Calculated properties

Ba4N2BrCl (space group R-3m) by r2SCAN+rVV10 => electron effective mass m* 0.57 m0
C6Cl4S4 (space group P21/c) by r2SCAN+rVV10 => electron effective mass m* 1.39 m0
BaSnF6 (space group R-3) by DFT (r2SCAN) => electron effective mass m* 0.66 m0
BaInGeH (space group P3m1) by WC (remark: doubtful: the gap is so narrow that the bands may be inverted) => electron effective mass m* 0.04 m0
C8H8Ag2N6O11Zn (space group P-1) by r2SCAN+rVV10 => electron effective mass m* 17.00 m0
Ba3TiTa4O15 (space group Pc) by DFT (r2SCAN) => electron effective mass m* 0.91 m0
UAsSe4 (space group P2/m) by r2SCAN+rVV10 => electron effective mass m* 4.60 m0
TlHIBr (space group R3m) by r2SCAN+rVV10 => electron effective mass m* 0.55 m0
CoRh3Sb4P4 (space group P1) by DFT-PBEsol => electron effective mass m* 0.65 m0
KAu2AsO4 (space group I222) by PBEsol+U+D3(BJ) (remark: doubtful: the gap is so narrow that the bands may be inverted) => electron effective mass m* 0.49 m0
Rb2K2SeS (space group Pmn21) by DFT (r2SCAN) => electron effective mass m* 0.30 m0
Na2CaPuBr8 (space group P2/m) by r2SCAN+rVV10 => electron effective mass m* 9.70 m0
Sr2SiCN4 (space group C2/m), -2.4% biaxial strain in the (001) plane by DFT (r2SCAN) => electron effective mass m* 0.60 m0
Na2TlInBr4 (space group P2/m) by DFT (LDA) (remark: doubtful) => electron effective mass m* 0.51 m0
GdAgW2O8 (space group C2/m) by DFT (r2SCAN) => electron effective mass m* 2.10 m0
Rb2CuCl3 (space group I4/mmm) by DFT (r2SCAN) => electron effective mass m* 0.46 m0
LiScTe2 (space group R-3m) by DFT (LDA) (remark: doubtful: the gap is so narrow that the bands may be inverted) => electron effective mass m* 0.44 m0
SrCaZnP2 (space group Cmc21) by DFT (r2SCAN) => electron effective mass m* 0.36 m0
KSrSb (space group P63/mmc) by hybrid DFT (HSE06) => electron effective mass m* 0.17 m0
K2ZrCl2I4 (space group C2/m) by DFT-PBEsol (remark: doubtful) => electron effective mass m* 1.04 m0
RbAgCuF6 (space group C2) by DFT (r2SCAN) => electron effective mass m* 9.00 m0
Ca2TiVO6 (space group P21/m) by r2SCAN+U => electron effective mass m* 1.10 m0
KRbLiVTe4 (space group I-4) by DFT (r2SCAN) => electron effective mass m* 1.32 m0
Rb2CrPu3O12 (space group C2/m) by DFT (r2SCAN) => electron effective mass m* 3.50 m0
Ca2AgCuF8 (space group P-1) by DFT (r2SCAN) => electron effective mass m* 18.00 m0
witherite (BaCO3) (space group Pnma) by DFT (r2SCAN) => electron effective mass m* 0.94 m0
ScSb3Se4Te2 (space group Cm), -3% uniaxial strain along [010] by mTASK (remark: doubtful) => electron effective mass m* 0.49 m0
Mg5HgO6 (space group P-3m1) by hybrid DFT (HSE06) => electron effective mass m* 0.66 m0
CaScCuSe3 (space group P21/m) by DFT (r2SCAN) (remark: doubtful) => electron effective mass m* 0.53 m0
Rb4B9Se9 (space group P-1) by DFT (r2SCAN) => electron effective mass m* 1.30 m0
Li2Pb3Se4 (space group C2/m) by r2SCAN+rVV10 => electron effective mass m* 0.24 m0
Pb2(SO4)F2 (space group C2/c) by DFT (r2SCAN) => electron effective mass m* 1.10 m0